Calculated properties

compound, space group, system, functional, result, observed
Au2CaSr, "Amm2, #38", -, DFT-r2SCAN, Au–Au nearest-neighbor distance 2.92 Å; first-neighbor distance r(Sr–Au) 3.16 Å; first-neighbor distance r(Ca–Au) 3.18 Å, -
tolbachite (CuCl2), C2/m, -, r2SCAN+rVV10, separation of the two highest valence bands in the VBM spin channel 0.02 eV, -
BaZnBe2B2O6F2, "P-3, #147", at a temperature of 300 K, DFT-r2SCAN, median group velocity of heat-carrying phonons along the direction of highest thermal conductivity 2.5 km s⁻¹; median lifetime of heat-carrying phonons along the direction of highest thermal conductivity 4.7 ps, -
Ag3Al2V3O12, Ia-3d, -, DFT-r2SCAN, rigidity modulus 48 GPa; Young's modulus E 128 GPa, -
PaZnCl6, "C2/m, #12", -, r2SCAN+rVV10, volume per atom 26.1 Å³ per atom, -
CuC4N10H10Cl2, "P-1, #2", -, r2SCAN+rVV10, bulk-to-shear modulus ratio 1.70; speed of longitudinal sound waves 4.21 km s⁻¹; sound velocity vT (shear mode) 2.42 km s⁻¹; average sound velocity 2.69 km s⁻¹; Debye temperature 373 K; lower limit of lattice thermal conductivity 1.1 W/(m·K), -
Cs2Se3(010) deposited on GaAs(100), -, -, r2SCAN+rVV10 with HSE06 band edges, band offset VBM(film) − VBM(substrate) -0.84 eV; band offset CBM(film) − CBM(substrate) -0.51 eV, -
alpha-GaPO4, P3121, "S on O's site, site 6c at 0.13 0.73 0.8", DFT-HSE06, transition level ε(2+/+) measured from the VBM 0.77 eV; transition level ε(2+/+) measured down from the CBM 5.91 eV; transition level ε(+/0) measured from the VBM 1.52 eV; transition level ε(+/0) measured down from the CBM 5.16 eV, -
CsB2F8, "C2/m, #12", -, r2SCAN+SOC, MCA constant 0.0069 MJ/m³; magnetocrystalline anisotropy (MCA) 0.0039 meV per magnetic atom; spin part of the magnetisation 0.06 T, -
rock-salt burnt lime, "Fm-3m, #225", "(100)-oriented surface, CaO termination above CaO", DFT-r2SCAN, surface energy per unit area 0.79 J/m², "CaO (Fm-3m): mean surface energy 1.31 J/m² (298 K, surface enthalpy)"
Ga2ZnV, -, "(100)-oriented film, t ≈ 9 Å, outermost V atoms replaced with Mo", DFT-HSE06, computed band gap 0.00 eV, -
MgRaPH, "P3m1, #156", under biaxial strain of +0.5% in the (0001) plane, DFT-PBEsol, "lowest ω_opt(Γ) (< 0 if imaginary) 124.7 cm-1; ε∞ (isotropic average) 7.994; n_avg (long-wavelength limit, mean over directions) 2.827; birefringence (ne − no) -0.086", -